Computed values

compound	space group	functional	result
HgAg2	#71	r2SCAN meta-GGA	unit cell volume 112.3 Å³; number of atoms in the cell 6
Ni13Y3C2	#191	GGA-PBE	unit cell volume (18 atoms) 228.1 Å³; volume per atom 12.67 Å³
Al2Cu3AgNi	#8	r2SCAN meta-GGA	unit cell volume 179.4 Å³; number of formula units Z 2
InGaBi2	R3m	DFT-LDA	unit cell volume (hexagonal axes) 405.1 Å³; number of formula units Z 3
VCu3O6	#2	r2SCAN meta-GGA	unit cell volume 223.0 Å³; number of formula units Z 2; volume per atom 11.15 Å³
SnMn3Ge2	#191	SevenNet-0 (machine-learned potential)	unit cell volume (6 atoms) 98.50 Å³
InAuPd2	#123	r2SCAN meta-GGA	unit cell volume 66.74 Å³; number of formula units Z 1
Mg2AuBaSi	#107	HSEsol	unit cell volume 239.5 Å³; number of formula units Z 2
ULi7Se6	#146	r2SCAN meta-GGA	unit cell volume (hexagonal axes, Z = 3) 899.2 Å³
FePtPd6	P4/mmm	RPBE	unit cell volume 123.1 Å³; number of formula units Z 1
Zn2FeRu(P2O7)2	P-1	r2SCAN+D4	unit cell volume 484.0 Å³; number of atoms in the cell 44
C54 TiGe2	#70	optB86b-vdW	unit cell volume 386.8 Å³; number of formula units Z 8
SnSi8C	#160	r2SCAN meta-GGA	unit cell volume (hexagonal axes, Z = 3) 582.8 Å³
BiGa2Rh4Nb4Sb	#82	B3LYP	unit cell volume 465.0 Å³; number of formula units Z 2
Zr19Te20	#6	r2SCAN meta-GGA	unit cell volume (Z = 1) 974.6 Å³
SrRu2O6	P-31m	r2SCAN meta-GGA	unit cell volume (Z = 1) 123.8 Å³
Ni3Mn3Ge2	#166	GGA-PBEsol	unit cell volume (hexagonal axes, Z = 3) 271.5 Å³
AlGa4N3P2	#160	MACE-MPA-0 (machine-learned potential)	unit cell volume (hexagonal axes) 440.7 Å³; number of formula units Z 3; volume per atom 14.69 Å³
IrNbTi2	#225	r2SCAN meta-GGA	unit cell volume 249.8 Å³; number of formula units Z 4
Sn2GeC7	#44	DFT-LDA	unit cell volume (20 atoms) 219.5 Å³
LaMg8Sb6	#148	PET-OMat-S (machine-learned potential)	unit cell volume (hexagonal axes, Z = 3) 1254 Å³; volume per atom 27.86 Å³
PdNiSi	F-43m	MACE-MPA-0 (machine-learned potential)	unit cell volume 176.6 Å³; number of formula units Z 4; volume per atom 14.72 Å³
Pb2IrCoNb2	#115	DFT-LDA	unit cell volume (6 atoms) 113.6 Å³
C2H10Co2F4N2O6P2	#15	r2SCAN+rVV10	unit cell volume (112 atoms) 1080 Å³; volume per atom 9.640 Å³